{"formula": "PdCu3(100)/TaON(100) junction", "xc": "r2SCAN+rVV10", "shortest distance across [Å]": 2.00, "interface dipole [eV]": -0.43}
{"formula": "ScS(100)/AlAs(100) junction", "xc": "r2SCAN+rVV10", "shortest distance across [Å]": 2.65, "interface dipole [eV]": -1.68}
{"formula": "InGaP2(001) [zincblende (100)]/ZnSe(100) junction, coincidence cell 2", "xc": "r2SCAN+rVV10", "shortest distance across [Å]": 2.32}
{"formula": "Cmcm TiSi2(010) on Pm-3m CsPbCl3(100)", "xc": "r2SCAN+rVV10", "shortest distance across [Å]": 2.41, "interface dipole [eV]": -0.199}
{"formula": "Hf(10-11)/FeSe2(001) junction", "xc": "r2SCAN+rVV10", "shortest distance across [Å]": 2.41, "interface dipole [eV]": -0.74}
{"formula": "cubic C(100)/Cu2ZnGeSe4(001) junction", "xc": "r2SCAN+rVV10", "shortest distance across [Å]": 1.91}
{"formula": "Ta2Te3(20-1)/GeSb2Te4(0001) junction", "xc": "r2SCAN+rVV10", "shortest distance across [Å]": 3.48, "interface dipole [eV]": 0.13}
{"formula": "Im-3m Na(110) on R3m GeTe(11-20)", "xc": "r2SCAN+rVV10", "shortest distance across [Å]": 3.03, "interface dipole [eV]": -1.45}
{"formula": "P-3m1 Ta2C(0001) on P21/c LaVO4(010)", "xc": "r2SCAN+rVV10", "shortest distance across [Å]": 1.97, "interface dipole [eV]": 1.11}
{"formula": "Pm-3m ScAl3(100) on P4/nmm SnO(001)", "xc": "r2SCAN+rVV10", "shortest distance across [Å]": 2.77, "interface dipole [eV]": 0.48}
{"formula": "LaCu2(0001)/BaNb2O6(001) junction", "xc": "r2SCAN+rVV10", "shortest distance across [Å]": 2.47, "interface dipole [eV]": -1.20}
{"formula": "TaN(11-20) (P-6m2)/Ca3VN3(010) junction", "xc": "r2SCAN+rVV10", "shortest distance across [Å]": 2.26, "interface dipole [eV]": 3.41}
{"formula": "Tm(10-10)/Gd3NbO7(010) junction", "xc": "r2SCAN+rVV10", "shortest distance across [Å]": 2.07, "interface dipole [eV]": 0.37}
{"formula": "PrH2(110)/SnO(001) junction", "xc": "r2SCAN+rVV10", "shortest distance across [Å]": 3.30, "interface dipole [eV]": -1.90}
{"formula": "Ccce AuSn4(001) on P-4m2 InGaP2(100) [zincblende (110)]", "xc": "r2SCAN+rVV10", "shortest distance across [Å]": 2.56, "interface dipole [eV]": -0.47}
{"formula": "P6/mmm LaGa2(10-12) on Fd-3m C(111), fit 3", "xc": "r2SCAN+rVV10", "shortest distance across [Å]": 2.04}
{"formula": "CaO(100)/Si(111) junction, coincidence cell 3", "xc": "r2SCAN+rVV10", "shortest distance across [Å]": 1.75}
{"formula": "hexagonal CuAlO2(10-10)/Cu2ZnSnS4(100) junction", "xc": "r2SCAN+rVV10", "shortest distance across [Å]": 2.05}
{"formula": "hexagonal NbN(10-10)/MgTa2O6(100) junction", "xc": "r2SCAN+rVV10", "shortest distance across [Å]": 2.07, "interface dipole [eV]": -0.55}
{"formula": "NiS(11-20)/ZnTe(110) junction", "xc": "r2SCAN+rVV10", "shortest distance across [Å]": 2.37, "interface dipole [eV]": 0.56}
{"formula": "TiGe2(010)/Si2N2O(010) junction", "xc": "r2SCAN+rVV10", "shortest distance across [Å]": 2.01, "interface dipole [eV]": -0.72}